Compound & Symmetry & Method & Result \\
\hline
CrAs2O7 & P21 & r²SCANh & unit cell volume (20 atoms) 268.4 Å³ \\
NiAu$_{3}$In$_{8}$ & Pm$\bar{3}$m, No. 221 & r²SCAN & volume of the conventional unit cell (Z = 1) 270.4 Å³ \\
NICl & P$\bar{1}$, No. 2 & rVV10 & cell volume 182.1 Å³; number of atoms in the cell 6 \\
Nb$_{2}$Cr$_{3}$Mo & R$\bar{3}$m, No. 166 & PET-OMat-S (machine-learned potential) & cell volume V (hexagonal axes) 267.3 Å³; number of formula units Z 3; volume per atom 14.85 Å³ \\
MgZnO$_{2}$ & P4/nmm, No. 129 & optB88-vdW & unit-cell volume 79.04 Å³; number of formula units Z 2; volume per atom 9.879 Å³ \\
Ni$_{2}$Ru$_{2}$Rh$_{7}$ & P$\bar{1}$, No. 2 & r²SCAN & unit cell volume (11 atoms) 145.1 Å³; volume per atom 13.19 Å³ \\
BaCuAu & P6$_{3}$/mmc, No. 194 & r²SCAN+rVV10 & cell volume V (6 atoms) 155.5 Å³ \\
TiTaMoIr & F$\bar{4}$3m, No. 216 & WC & unit cell volume (16 atoms) 247.4 Å³ \\